Ti3V3Al2C4 in P3m1
functional: MACE-MPA-0 (machine-learned potential)
conventional cell volume (Z = 1): 140.9 Å³